Computed values

Within r2SCAN, Ni2IrSn (P4/mmm) is found to have a relative change in magnetic moment per unit volumetric strain, (dM/M)/(dV/V) of 2.47 and an inverse volume compressibility of 208 GPa.
Within r2SCAN, CrFe2PtN (P4/mmm) is found to have a relative change in magnetic moment per unit volumetric strain, (dM/M)/(dV/V) of 0.88 and an inverse volume compressibility of 183 GPa.
Within r2SCAN, B4 Mn3 W1 (Pm) is found to have a relative change in magnetic moment per unit volumetric strain, (dM/M)/(dV/V) of 1.30 and an inverse volume compressibility of 251 GPa.
Co6 Sb1 Sc12 (Im$\bar{3}$) was studied in r2SCAN, where its relative change in magnetic moment per unit volumetric strain, (dM/M)/(dV/V) equals 6.20 and its inverse volume compressibility equals 78.8 GPa.
Mn2 Ni9 Sb1 (P4/mmm) was studied in r2SCAN, where its relative change in magnetic moment per unit volumetric strain, (dM/M)/(dV/V) equals 0.77 and its inverse volume compressibility equals 183 GPa.
BaSr4Fe5O15 (P4/mmm) was studied in r2SCAN+U, where its relative change in magnetic moment per unit volumetric strain, (dM/M)/(dV/V) equals 0.26 and its inverse volume compressibility equals 161 GPa.
Within r2SCAN, B1 Mn1 W1 (Pnma) is found to have a relative change in magnetic moment per unit volumetric strain, (dM/M)/(dV/V) of 1.57 and an inverse volume compressibility of 308 GPa.
Ba2 O6 Sc1 Zr1 (Fm$\bar{3}$m) was studied in r2SCAN, where its relative change in magnetic moment per unit volumetric strain, (dM/M)/(dV/V) equals 0.37 and its inverse volume compressibility equals 141 GPa.
Within r2SCAN+rVV10, As3 Sr5 (P6$_3$/mcm) is found to have a relative change in magnetic moment per unit volumetric strain, (dM/M)/(dV/V) of -0.10 and an inverse volume compressibility of 36.0 GPa.
Cu1 O1 Se1 Sr1 (P6$_3$mc) was studied in r2SCAN, where its relative change in magnetic moment per unit volumetric strain, (dM/M)/(dV/V) equals 1.69 and its inverse volume compressibility equals 61.7 GPa.
Within r2SCAN, Mg1 Ni1 Rh1 Ti1 (F$\bar{4}$3m) is found to have a relative change in magnetic moment per unit volumetric strain, (dM/M)/(dV/V) of 9.36 and an inverse volume compressibility of 153 GPa.
Within r2SCAN, Fe1 Ga2 Mn1 Ru4 (P4/mmm) is found to have a relative change in magnetic moment per unit volumetric strain, (dM/M)/(dV/V) of 1.00 and an inverse volume compressibility of 230 GPa.
Mo2 Nb1 Se2 Te4 (R3m) was studied in r2SCAN+rVV10, where its relative change in magnetic moment per unit volumetric strain, (dM/M)/(dV/V) equals 1.37 and its inverse volume compressibility equals 32.4 GPa.
Within r2SCAN, Ag3 Cu1 Hf2 (P4mm) is found to have a relative change in magnetic moment per unit volumetric strain, (dM/M)/(dV/V) of 0.79 and an inverse volume compressibility of 133 GPa.
Cr1 O6 V2 (P4$_2$/mnm) was studied in r2SCAN+U, where its relative change in magnetic moment per unit volumetric strain, (dM/M)/(dV/V) equals 0.61 and its inverse volume compressibility equals 231 GPa.
Within r2SCAN, In1 Ir1 Ti6 (Pm$\bar{3}$) is found to have a relative change in magnetic moment per unit volumetric strain, (dM/M)/(dV/V) of 4.81 and an inverse volume compressibility of 137 GPa.